Simulation summary

We ran revPBE on triclinic CuWO₄ (space group P1̄, #2) (remark: it relaxed far from the starting structure) and found that its unit-cell volume (Z = 2) is 158.5 Å³.
When Ir3Zn (space group P-6m2) is calculated with DFT (PBEsol), the conventional cell volume (4 atoms) is 55.69 Å³.
We ran HSE06 hybrid DFT on Li₄B₄TeSSe₆ (space group P1, #1) and found that its cell volume V is 283.8 Å³, its number of atoms in the cell is 16 and its volume per atom is 17.74 Å³.
When Lu₅Pt₃B (space group P6₃/mcm, #193) is calculated with r2SCAN meta-GGA, the unit cell volume is 364.0 Å³ and the number of atoms in the cell is 18.
We ran DFT-LDA on Nb5Au (space group P4/mmm) and found that its conventional cell volume (6 atoms) is 102.7 Å³ and its volume per atom is 17.12 Å³.
When La₆NiGe₂S₁₄ (space group P3, #143) is calculated with r2SCAN meta-GGA, the volume of the unit cell is 541.4 Å³, the number of atoms in the cell is 23 and the volume per atom is 23.54 Å³.
When AlLaPtAu (space group R3m, #160) is calculated with r2SCAN meta-GGA, the unit cell volume (hexagonal axes) is 261.6 Å³ and the number of formula units Z is 3.
We ran r2SCAN meta-GGA on NdMg2SbO6 (space group R-3) and found that its volume of the conventional unit cell (hexagonal axes) is 396.6 Å³ and its number of formula units Z is 3.